Calculated properties

* Pd₂CuAs (No. 225): r2SCAN unscreened plasma energy of free electrons 6.00 eV, lowest plasmon 12.30 eV, sunlight absorbed by an opaque piece 39 %, daylight through a 10 nm film 21 %, mean interband ε2 from 800 to 2500 nm 26
* PdCu6Ge2 (Immm): r2SCAN unscreened plasma energy of free electrons 5.53 eV, least unscreened plasma energy over polarisations 3.58 eV, lowest plasmon 15.00 eV, plasmonic quality −ε1/ε2 at 633 nm 0.68, sunlight absorbed by an opaque piece 31 %, daylight through a 10 nm film 29 %
* Ta₃Rh₃Pd₂ (No. 47): r2SCAN unscreened plasma energy of free electrons 4.44 eV, least unscreened plasma energy over polarisations 3.53 eV, lowest plasmon 10.04 eV, sunlight absorbed by an opaque piece 37 %, daylight through a 10 nm film 13 %, width of hyperbolic range 0.00 eV
* Fe₆Al₂B (No. 225): r2SCAN unscreened plasma energy of free electrons 4.88 eV, lowest plasmon 17.86 eV, plasmonic quality −ε1/ε2 at 633 nm 0.25, sunlight absorbed by an opaque piece 40 %, daylight through a 10 nm film 29 %, mean interband ε2 from 800 to 2500 nm 29
* TaPt₈ (No. 139): r2SCAN unscreened plasma energy of free electrons 5.88 eV, least unscreened plasma energy over polarisations 5.76 eV, plasmonic quality −ε1/ε2 at 633 nm 0.24, sunlight absorbed by an opaque piece 32 %, daylight through a 10 nm film 16 %, width of hyperbolic range 0.00 eV
* CoPtSi₄ (No. 166): r2SCAN unscreened plasma energy of free electrons 4.91 eV, least unscreened plasma energy over polarisations 4.21 eV, lowest plasmon 21.41 eV, sunlight absorbed by an opaque piece 48 %, daylight through a 10 nm film 42 %, width of hyperbolic range 0.00 eV
* LaOsSi (P4/nmm): r2SCAN unscreened plasma energy of free electrons 3.49 eV, least unscreened plasma energy over polarisations 3.33 eV, lowest plasmon 7.68 eV, sunlight absorbed by an opaque piece 54 %, daylight through a 10 nm film 31 %, width of hyperbolic range 0.00 eV
* Cu₄AuBi (No. 216): r2SCAN unscreened plasma energy of free electrons 5.75 eV, lowest plasmon 14.80 eV, plasmonic quality −ε1/ε2 at 633 nm 0.62, sunlight absorbed by an opaque piece 27 %, daylight through a 10 nm film 25 %, mean interband ε2 from 800 to 2500 nm 64
* CuNiS2 (Pmn21): r2SCAN unscreened plasma energy of free electrons 2.46 eV, least unscreened plasma energy over polarisations 1.64 eV, lowest plasmon 3.19 eV, width of clear window above plasmon 0.00 eV, plasmonic quality −ε1/ε2 at 633 nm 0.41, sunlight absorbed by an opaque piece 45 %
* Pd₆Al₅ (No. 71): r2SCAN unscreened plasma energy of free electrons 5.78 eV, least unscreened plasma energy over polarisations 5.27 eV, lowest plasmon 17.44 eV, plasmonic quality −ε1/ε2 at 633 nm 1.3, sunlight absorbed by an opaque piece 30 %, daylight through a 10 nm film 47 %
* La₂Cu₅Au₅ (No. 47): r2SCAN unscreened plasma energy of free electrons 4.98 eV, least unscreened plasma energy over polarisations 3.85 eV, plasmonic quality −ε1/ε2 at 633 nm 0.45, sunlight absorbed by an opaque piece 35 %, daylight through a 10 nm film 40 %, width of hyperbolic range 0.00 eV
* Ba₂BiAs₂ (No. 71): r²SCAN+rVV10 unscreened plasma energy of free electrons 3.91 eV, least unscreened plasma energy over polarisations 1.02 eV, lowest plasmon 10.37 eV, sunlight absorbed by an opaque piece 54 %, width of hyperbolic range 0.19 eV
* LaCuSi₂ (No. 63): r2SCAN unscreened plasma energy of free electrons 3.67 eV, least unscreened plasma energy over polarisations 3.40 eV, lowest plasmon 14.70 eV, plasmonic quality −ε1/ε2 at 633 nm 0.00, sunlight absorbed by an opaque piece 43 %, daylight through a 10 nm film 24 %
* TiMnFe (Imma): r2SCAN unscreened plasma energy of free electrons 3.76 eV, least unscreened plasma energy over polarisations 3.64 eV, lowest plasmon 9.69 eV, plasmonic quality −ε1/ε2 at 633 nm 0.10, sunlight absorbed by an opaque piece 39 %, daylight through a 10 nm film 17 %
* Mg₂PdZn₅ (No. 139): r2SCAN unscreened plasma energy of free electrons 7.88 eV, least unscreened plasma energy over polarisations 7.45 eV, lowest plasmon 12.27 eV, plasmonic quality −ε1/ε2 at 633 nm 1.4, sunlight absorbed by an opaque piece 18 %, daylight through a 10 nm film 20 %
* Sc₃AgGa₁₂ (No. 123): r2SCAN unscreened plasma energy of free electrons 5.40 eV, least unscreened plasma energy over polarisations 4.32 eV, lowest plasmon 14.35 eV, plasmonic quality −ε1/ε2 at 633 nm 0.56, sunlight absorbed by an opaque piece 26 %, daylight through a 10 nm film 11 %
* Y₄Te₃S (No. 65): r²SCAN+rVV10 unscreened plasma energy of free electrons 2.48 eV, least unscreened plasma energy over polarisations 1.72 eV, lowest plasmon 16.17 eV, plasmonic quality −ε1/ε2 at 633 nm 0.18, sunlight absorbed by an opaque piece 54 %, daylight through a 10 nm film 53 %
* Ta3Rh4Cu (Pmma): r2SCAN unscreened plasma energy of free electrons 3.28 eV, least unscreened plasma energy over polarisations 3.15 eV, lowest plasmon 23.31 eV, sunlight absorbed by an opaque piece 38 %, daylight through a 10 nm film 16 %, width of hyperbolic range 0.00 eV
* Zr₂Ti₃Al (No. 190): r2SCAN unscreened plasma energy of free electrons 2.11 eV, least unscreened plasma energy over polarisations 1.77 eV, lowest plasmon 16.53 eV, sunlight absorbed by an opaque piece 42 %, daylight through a 10 nm film 17 %, width of hyperbolic range 0.00 eV
* YCo₃ (No. 166): r2SCAN unscreened plasma energy of free electrons 3.12 eV, least unscreened plasma energy over polarisations 3.06 eV, lowest plasmon 14.20 eV, plasmonic quality −ε1/ε2 at 633 nm 0.10, sunlight absorbed by an opaque piece 38 %, daylight through a 10 nm film 19 %
* CaMg₄Au (No. 51): r2SCAN unscreened plasma energy of free electrons 4.71 eV, least unscreened plasma energy over polarisations 3.52 eV, lowest plasmon 9.68 eV, plasmonic quality −ε1/ε2 at 633 nm 1.1, sunlight absorbed by an opaque piece 24 %, daylight through a 10 nm film 27 %
* Zr4TiFe5 (P4/mmm): r2SCAN unscreened plasma energy of free electrons 5.21 eV, least unscreened plasma energy over polarisations 4.44 eV, lowest plasmon 17.71 eV, sunlight absorbed by an opaque piece 43 %, daylight through a 10 nm film 24 %, width of hyperbolic range 0.00 eV
* Ta₂VB₂ (No. 127): r2SCAN unscreened plasma energy of free electrons 4.29 eV, least unscreened plasma energy over polarisations 4.05 eV, lowest plasmon 23.14 eV, sunlight absorbed by an opaque piece 44 %, daylight through a 10 nm film 22 %, width of hyperbolic range 0.00 eV
* La₃Mg₃IrPt₂ (No. 189): r2SCAN unscreened plasma energy of free electrons 3.03 eV, least unscreened plasma energy over polarisations 2.73 eV, lowest plasmon 12.08 eV, plasmonic quality −ε1/ε2 at 633 nm 0.52, sunlight absorbed by an opaque piece 40 %, daylight through a 10 nm film 38 %